DFT results

r²SCAN+rVV10 with HSE06 band edges run on FeOCl-type titanium nitride bromide, iron-on-titanium substitution (remark: further charges may be stable) finished: ZPL energy for hole capture by the -1 charge state = 0.82 eV, relaxation energy E_rel (hole capture, initial charge -1) = 0.48 eV, average phonon energy for hole capture in charge state -1 = 60 meV, Huang–Rhys factor (lower bound) for hole capture in the -1 charge state = 8.1, crossing-point barrier for nonradiative multiphonon hole capture by the center in charge state -1 = 0.06 eV
r²SCAN run on rhombohedral Na3PSSe3 in R3c finished: energy above the convex hull = 0.0 meV atom⁻¹, E_coh per atom = 3.09 eV per atom, crystal density = 3.22 g cm⁻³